| crystal | space group | functional | S_vib(50 K) [J/(mol K)] | S_vib(100 K) [J/(mol K)] | S_vib(200 K) [J/(mol K)] | S_vib(298 K) [J/(mol K)] | S_vib(600 K) [J/(mol K)] | S_vib(1000 K) [J/(mol K)] |
|---|---|---|---|---|---|---|---|---|
| Cr2SnTeO8 | Cmmm | r²SCAN+U | 6 | 32 | 109 | 184 | 356 | 499 |